Compound; Symmetry; Case; Method; Result
In3AlAs4; R-3m; neutral Al-on-In antisite (site 1 of 2), 32-atom cell; rSCAN; density of states within about 0.4 eV of the Fermi level 0.442 states/eV per atom
Al3Zn4AgBa2; P-4m2, tetragonal; Pb-on-Ag substitution (Pb(Ag)), 1 in 4; DFT-r2SCAN; density of states within about 0.4 eV of the Fermi level 0.481 states/eV per atom
La6AsPSe4; C2/m, monoclinic; -; OFR2; density of states within about 0.4 eV of the Fermi level 0.514 states/eV per atom
Nb6CN5; R32, rhombohedral; -; DFT-r2SCAN; density of states within about 0.4 eV of the Fermi level 0.321 states/eV per atom
NbMo5; P2/m; -; rVV10; density of states within about 0.4 eV of the Fermi level 0.561 states/eV per atom
Fe2La2SiGe3; P-1, triclinic; -; r2SCAN+rVV10; density of states within about 0.4 eV of the Fermi level 0.548 states/eV per atom
Ni8Pt; I4/mmm, tetragonal; spins ferromagnetic; N12; "density of states within about 0.4 eV of the Fermi level 1.559 states/eV per atom; spin polarisation near the Fermi level -56.15 %; largest spin moment on one atom 0.603 μB"
In3Te4; R-3m, rhombohedral; Bi-on-In substitution (Bi(In)) (site 1 of 2), 1 in 12; vdW-DF3-opt1; density of states within about 0.4 eV of the Fermi level 0.296 states/eV per atom
CrNb2Ti8Sb5; C2, monoclinic; Bi-on-Sb substitution (Bi(Sb)) (next to 2 Nb and 8 Ti), 1 in 10; DFT-PBEsol; density of states within about 0.4 eV of the Fermi level 0.890 states/eV per atom
AuAgRh2Hf8; I4/mmm, tetragonal; -1% biaxial strain in the (110) plane; r2SCAN-L; "density of states within about 0.4 eV of the Fermi level 0.604 states/eV per atom; energy relative to the unstrained cell 3.080 meV/atom; mean in-plane stress, positive in tension -2.221 GPa"
TaTiB4; Pmmm; 1 + 1 superlattice; MN12-L; density of states within about 0.4 eV of the Fermi level 0.232 states/eV per atom
AuLuSi; P-6m2, hexagonal; Ge-on-Si substitution (Ge(Si)), 1 in 8; DFT-r2SCAN; density of states within about 0.4 eV of the Fermi level 0.239 states/eV per atom
Ir9NbHf2; P-3m1, trigonal; -; DFT-HSE06; "density of states within about 0.4 eV of the Fermi level 0.371 states/eV per atom; shear modulus (Hill average) 210.2 GPa; Young's modulus (Hill average) 518.6 GPa; energy of mixing from NbIr3 and HfIr3 in the Pm-3m structure -17.45 meV/atom; Poisson's ratio (Hill average) 0.234; longitudinal speed of sound in a polycrystal 5.481 km/s"
BiSc2Se; R3m, rhombohedral; neutral Se-site vacancy (V(Se)), 28-atom cell; LAK; density of states within about 0.4 eV of the Fermi level 0.606 states/eV per atom
Ba5SbP2; Fmmm, orthorhombic; As-on-P substitution (As(P)), 1 in 8; HISS; density of states within about 0.4 eV of the Fermi level 0.408 states/eV per atom
La3Sb2S; P-3m1; neutral S vacancy, 24-atom cell; DFT-PBEsol; density of states within about 0.4 eV of the Fermi level 0.483 states/eV per atom